DFT results

When TlBaF5 (P212121) is calculated with r2SCAN+rVV10, the ρ is 7.15 g/cm3, the energy relative to competing phases is 28 meV atom⁻¹ and the cohesion energy is 4.31 eV per atom. We ran r2SCAN meta-GGA on the (111) surface plane of orthorhombic Pd13Ni3 (Amm2, #38) and found that its surface energy γ is 1.52 J m⁻². We ran r2SCAN+SOC on free carriers (electrons) in hexagonal CaMg2S3O12 (P6_3/m, #176) and found that its thermopower S with 1e+18 carriers/cm³ at 600 K is -535 μV/K, its thermopower S with 1e+19 carriers/cm³ at 600 K is -338 μV/K, its thermopower S with 1e+20 carriers/cm³ at 600 K is -156 μV/K and its thermopower S with 1e+21 carriers/cm³ at 600 K is -38 μV/K. We ran r2SCAN meta-GGA on rhombohedral AlAu4Y2 (R-3m, #166) and found that its reflectivity for light of wavelength 450 nm is 44 %, its reflectivity for light of wavelength 550 nm is 50 %, its reflectivity for light of wavelength 633 nm is 53 % and its reflectivity for light of wavelength 650 nm is 54 %.